Calculations on tetragonal zirconium titanium arsenide (ZrTi3As2) [I4mm, #107] with DFT-r2SCAN yield a unit cell volume of 202.4 Å³ and a number of formula units Z of 2.
Calculations on cubic iron cobalt silicide (FeCo3Si8) [Pm-3m, #221] with DFT-r2SCAN yield a unit cell volume of 150.8 Å³ and a number of formula units Z of 1.